- CrMoNi8 in P4/m, tetragonal: HSE06 unit-cell volume 108.5 Å³, number of atoms in the cell 10, volume per atom 10.85 Å³
- SrCa2Mg2Ga2 in R-3m: r2SCAN unit-cell volume (hexagonal axes, Z = 3) 596.1 Å³, volume per atom 28.39 Å³
- CoRh in Pm-3m: r2SCAN unit-cell volume (2 atoms) 25.90 Å³
- Al3BAs4O16 in I-4, tetragonal: r2SCAN unit-cell volume 706.6 Å³, number of formula units Z 2
- ordered Ge0.5Si4.5C2 in Cm, monoclinic: PET-MAD-S 1.6 (machine-learned potential) unit-cell volume (28 atoms) 391.4 Å³
- Ba2Zn2Se3S in P1, triclinic: PET-OMat-S+D3(BJ) (machine-learned potential) unit-cell volume 544.7 Å³, number of formula units Z 2
- antiperovskite Fe3GaC: PET-OMat-S (machine-learned potential) unit-cell volume (Z = 1) 52.27 Å³
- SrMg2P2 in P-3m1, trigonal: PET-OMAD-S (machine-learned potential) unit-cell volume (5 atoms) 113.6 Å³
- Ca2Ag2Ni7Au in Pm, monoclinic: PBEsol unit-cell volume (12 atoms) 170.8 Å³
- CrF4 in P21/c: r2SCAN+U+rVV10 unit-cell volume 115.1 Å³, number of atoms in the cell 10, volume per atom 11.51 Å³
- BaAlSiH in P3m1, trigonal: PBEsol unit-cell volume (4 atoms) 81.21 Å³, volume per atom 20.30 Å³
- Ti2CoAl3 in R-3m: TM unit-cell volume (hexagonal axes) 260.3 Å³, number of formula units Z 3